First-principles data

With r2SCAN, we obtain for a (010)-oriented surface of Ni5Si (Pmmn) (10.9 Å film) a net magnetization of 0.3 μB per atom.